Computed values

| crystal | space group | method | result | lab value |
|---|---|---|---|---|
| In2Se3 | No. 167 | r2SCAN+rVV10 | convex hull distance ΔE_hull 23 meV atom⁻¹; E_coh per atom 3.33 eV per atom; total DOS at the Fermi energy 0.006 per eV per atom; bare electronic specific heat coefficient γ 0.070 mJ/(mol K²); calculated density 6.08 g/cc | In2Se3 (hexagonal): density 5.8 g/cm³ (298 K); In2Se3 (phase not stated): cohesive energy 3.05 eV per atom (heats of formation) |
| CaAl2Si6O16 | No. 1 | a learned potential, quasi-harmonic to first order, at constant pressure, without any electrons' part, on a structure that the potential relaxed and DFT didn't | C_p at room temperature (MLIP) 382 J/(mol K) | - |